1. Mo3VO11F (Pc): r2SCAN unit cell volume 415.7 Å³, number of formula units Z 2
2. As2P9 (C2/c): vdW-DF3-opt2 unit cell volume (Z = 8) 1967 Å³
3. Sb4GaAs5 (I-4): PET-OMat-S (machine-learned potential) unit cell volume (20 atoms) 569.8 Å³
4. wurtzite InAs (P63mc): PET-MAD-S 1.6 (machine-learned potential) unit cell volume (4 atoms) 113.7 Å³